Compound	Symmetry	Method	Remark	Result	measured
CeK₂I₄Br₂	C2/m	r²SCAN+rVV10	-	convex hull distance ΔE_hull 60 meV per atom; atomisation energy per atom 3.27 eV atom⁻¹; mass per unit volume 4.07 g/cm3; spin-orbit-corrected formation energy per atom -1.601 eV atom⁻¹	-
KCuHg2Br6	P1	r²SCAN+rVV10	-	convex hull distance ΔE_hull 52 meV per atom; atomisation energy per atom 2.29 eV atom⁻¹; mass per unit volume 5.13 g/cm3; spin-orbit-corrected formation energy per atom -0.748 eV atom⁻¹	-
ScCeBa₃S₆	R3̄c	r²SCAN+rVV10	-	convex hull distance ΔE_hull 0.0 meV per atom; atomisation energy per atom 5.53 eV atom⁻¹; mass per unit volume 4.41 g/cm3	-
CsLa2CuSeS3	Cmcm	r²SCAN+rVV10	-	convex hull distance ΔE_hull 6 meV per atom; atomisation energy per atom 5.09 eV atom⁻¹; mass per unit volume 4.89 g/cm3	-
Fe₄Nd₂Ba₂O₁₁	Cmmm	r²SCAN+U	4f levels left out	convex hull distance ΔE_hull 2 meV per atom; mass per unit volume 6.57 g/cm3; net magnetic moment excluding 4f moments 0.00 μB per formula unit	-
K2V8O21	C2/m	DFT-r2SCAN	-	convex hull distance ΔE_hull 6 meV per atom; atomisation energy per atom 5.69 eV atom⁻¹; mass per unit volume 3.44 g/cm3	-
PuCl₃	P6₃/m	DFT-r2SCAN	-	convex hull distance ΔE_hull 0.0 meV per atom; atomisation energy per atom 4.24 eV atom⁻¹; mass per unit volume 5.71 g/cm3; spin-orbit-corrected formation energy per atom -2.430 eV atom⁻¹	density = 5.71 g/cm³ (hexagonal, 298 K), formation enthalpy = -230 kcal/mol (298 K)
Y3PdSn2	Pnma	DFT-r2SCAN	-	convex hull distance ΔE_hull 0.0 meV per atom; atomisation energy per atom 4.75 eV atom⁻¹; mass per unit volume 6.40 g/cm3; spin-orbit-corrected formation energy per atom -0.920 eV atom⁻¹	-
C₉H₇IN₂O	P1̄	r²SCAN+rVV10	-	convex hull distance ΔE_hull 289 meV per atom; atomisation energy per atom 5.04 eV atom⁻¹; mass per unit volume 2.08 g/cm3; spin-orbit-corrected formation energy per atom -0.061 eV atom⁻¹	-
In₂LaCsCl₆	R3	r²SCAN+rVV10	-	convex hull distance ΔE_hull 109 meV per atom; atomisation energy per atom 3.76 eV atom⁻¹; mass per unit volume 3.47 g/cm3	-
Ag₂ZnS₄C₄N₄	C2/c	DFT-r2SCAN	-	convex hull distance ΔE_hull 253 meV per atom; atomisation energy per atom 4.49 eV atom⁻¹; mass per unit volume 2.81 g/cm3	-
KNa3Cu2As2	Pm	DFT-r2SCAN	-	convex hull distance ΔE_hull 24 meV per atom; atomisation energy per atom 2.64 eV atom⁻¹; mass per unit volume 3.54 g/cm3	-
low-temperature 4H-MnSrO₃	-	r²SCAN+U	-	convex hull distance ΔE_hull 0.0 meV per atom; mass per unit volume 5.42 g/cm3	-
Lu5Y11O24	P1	DFT-r2SCAN	-	convex hull distance ΔE_hull 2 meV per atom; atomisation energy per atom 7.24 eV atom⁻¹; mass per unit volume 6.36 g/cm3	-
HfNiCl₆	P3̄1c	r²SCAN+U+rVV10	-	convex hull distance ΔE_hull 0.0 meV per atom; mass per unit volume 3.89 g/cm3; spin-orbit-corrected formation energy per atom -1.690 eV atom⁻¹	-
EuCa₃Cl₄F₄	P4mm	DFT-r2SCAN	-	convex hull distance ΔE_hull 6 meV per atom; atomisation energy per atom 4.94 eV atom⁻¹; mass per unit volume 3.83 g/cm3	-